DFT results

Formula; Symmetry; System; Functional; Remark; Calculated band gap Eg [eV]; experiment
Mg₂RuH₄; Cmcm, no. 63; -; HSE06; -; 1.64; -
Ca₃LaInO₄; I4mm, no. 107; -; r2SCAN; -; 0.00; -
2H-strontium nickelate; -; -; HSE06; -; 3.02; -
Mn₂(SO₃)(OH)₂; Pnma, no. 62; -; r2SCAN+U; -; 4.02; -
MgRhCuZn; Pmmm; -; HISS; -; 0.00; -
Sr2Al2SiO7; P21; -; HSE06; -; 5.98; Sr2Al2SiO7 (tetragonal, P-421m): optical gap 5.72 eV (powder, host absorption edge, undoped, diffuse reflectance)
C15 ZrCo₂; Fd-3m, no. 227; -1.6% strain applied along the [001] axis; HSE06; -; 0.00; -
GaBF4; I-42m; -; HSE06; -; 5.95; -
Lu₂WO₆; C2/c, no. 15; -; HSE06; -; 3.90; -
NbPtCu; P-6m2, no. 187; -; r2SCAN; -; 0.00; -
RbCaAlTe₃; Cmcm, no. 63; -; HSE06; -; 1.97; -
Sb2SnSe5; P1; -1.6% biaxial strain in the (001) plane; HSE06+D3(BJ); -; 2.07; -
Y₅AuSe₄; I4/m, no. 87; -; HSE06; -; 0.00; -
Ba2YbTaO6; Fm-3m; -; r2SCANh; -; 3.37; -
CrTiVS₄; Cm, no. 8; -; HSE06; -; 1.31; -
TlAsS₃; Immm, no. 71; -; an optimally tuned hybrid with spin-orbit coupling; -; 2.26; -
Fe₂PtPd; P4/mmm, no. 123; +0.8% (001) biaxial strain; PBEsol; -; 0.00; -
Sr₂IrRhO₈; C2, no. 5; -; EV93; -; 0.00; -
Cs₂InBiI₆; R3, no. 146; +1.5% shear deformation between [1-100] and [0001]; HSE06; doubtful: the cells may differ in a second way, such as a distortion that only some of them made, so their differences needn't come from the stated change; 0.78; -
Li3VO4·8H2O; Pc; -; r2SCAN+rVV10; -; 4.44; -
CaAl₂As₂; R-3m, no. 166; -; r2SCAN+rVV10; -; 0.45; -
In2Nb3F9; C2/m; -; HSE06; -; 2.04; -
CsSnF₂Br; Cm, no. 8; -; TASK; -; 4.21; -
KNaLi2Be4P4; C2/m; -; HSE06; -; 1.92; -
ScAgCuSn; F-43m, no. 216; -; HSE06; -; 0.00; -
RhSe₂ (rhodium diselenide); Pnma, no. 62; -; HSE06; -; 0.31; optical gap 0.6 eV (IrSe2 structure, polycrystal, n-type)
Ca2NiP2; C2/m; -; r2SCAN; -; 0.00; -
ZrSnPt₂Se₈; P1, no. 1; +1% (001) biaxial strain; r2SCANh; -; 1.17; -
Ag₈Li; P-3m1, no. 164; -1.5% strain applied along the [0001] axis; r2SCAN; -; 0.00; -
A-type lanthanum oxide; -; -; r2SCAN; -; 4.23; band gap 5.4 eV
In₄Ga₂P₃As₃; P3m1, no. 156; -; GW (G0W0 from HSE06); -; 0.99; -
SnTe; P21/m; -; M06-SX; -; 0.68; SnTe (NaCl type, Fm-3m): band gap 0.18 eV (300 K)